GaAuCa2 in Fm-3m by WC → conventional cell volume (Z = 4) 372.2 Å³, volume per atom 23.26 Å³
Sc2Ba2O5 in P4/mmm by B3LYP → conventional cell volume 145.3 Å³, number of formula units Z 1
MgIn2(P2S6)2 in P2 by r2SCAN+rVV10 → conventional cell volume 420.3 Å³, number of formula units Z 1
Ge3P4 in Fd-3m by PET-OMAD-S (machine-learned potential) → conventional cell volume 1064 Å³, number of formula units Z 8
Ti2InN in P63/mmc by DFT (r2SCAN) → conventional cell volume 114.8 Å³, number of atoms in the cell 8
Ra2PdUO6 in I4/m by r2SCAN+rVV10 → conventional cell volume 323.2 Å³, number of formula units Z 2, volume per atom 16.16 Å³
Zn4BeS4Se in Imm2 by DFT-PBEsol → conventional cell volume (20 atoms) 374.5 Å³, volume per atom 18.73 Å³
TiGeSi2O8 in Pm by MACE-MPA-0 (machine-learned potential) → conventional cell volume (12 atoms) 109.0 Å³
CdZn3Se2Te2 in Pm by Stillinger-Weber (force field) → conventional cell volume 213.5 Å³, number of atoms in the cell 8, volume per atom 26.69 Å³
Sr5PbTe6 in P-31m by DFT (r2SCAN) → conventional cell volume (Z = 1) 453.7 Å³, volume per atom 37.81 Å³
Sn9Cu8NiMg9 in I-4m2 by DFT (r2SCAN) → conventional cell volume (Z = 2) 1056 Å³
InCd2NaBr6 in R3 by DFT-PBEsol → conventional cell volume (hexagonal axes) 896.9 Å³, number of formula units Z 3, volume per atom 29.90 Å³
Zn5CdCaSe7 in R3m by DFT (r2SCAN) → conventional cell volume (hexagonal axes, Z = 3) 1051 Å³
ZnNi8 in I4/mmm by MACE-MPA-0 (machine-learned potential) → conventional cell volume (Z = 2) 200.5 Å³
Cr12O19 in R-3 by r2SCAN+U → conventional cell volume (hexagonal axes, Z = 3) 1029 Å³
Ba2H3NO6 in P-62m by PBE+D3(BJ) → conventional cell volume (Z = 1) 160.8 Å³